Simulation summary

r2SCAN+U predicts that the (100) surface of CaNiVO(PO4)2 (Pnma) (ending in half a plane of O over P, Ca, O, O, half a plane of O and V) has an atom-projected moment m of the V atoms closest to the surface of 0.80 μ_B and an atom-projected moment m of the Ni atoms closest to the surface of 1.69 μ_B. r2SCAN and r2SCAN+rVV10 gives Ag2GeTe2S (Cmc2_1) a total (electronic + ionic) dielectric constant of 15.4. DFT (r2SCAN) gives Pd5In (C2/m) a reflectance at a wavelength of 450 nm of 56 %, a reflectance at a wavelength of 550 nm of 61 %, a reflectance at a wavelength of 633 nm of 63 % and a reflectance at a wavelength of 650 nm of 64 %. hybrid DFT (HSE06) gives Ni2GaSnAl (P2/m) (periodic 1/1 multilayer) an average volume per atom of 14.9 Å³/atom. DFT (r2SCAN) gives Cu2MgF8 (P2_1/c) a shear modulus μ of 22.1 GPa, a Young modulus of 56.3 GPa, a Poisson's ratio of 0.27, a density ρ of 3.85 g/cm^3, a bulk modulus of 37.9 GPa and a universal anisotropy index A^U of 2.1. DFT (r2SCAN) gives GaCrS3 (Pnma) a B/G ratio of 1.71, a longitudinal speed of sound of 4.71 km/s, a shear wave velocity of 2.70 km/s, a v_m of 3.00 km/s, a Debye temperature θ_D of 324 K and a minimum lattice thermal conductivity κ_min of 0.74 W/m-K. hybrid DFT (HSE06) gives a neutral Co vacancy defect (v_Co) (site 2 of 3) in Co5CuAl6 (Cmmm) (36-site supercell, all Δμ = 0 relative to the elemental phases) (remark: doubtful: it includes the strain energy of another functional's geometry) a defect formation enthalpy ΔH_f of 1.40 eV. DFT (r2SCAN) predicts that V2GaN (P6_3/mmc) has a density ρ of 6.61 g/cm^3.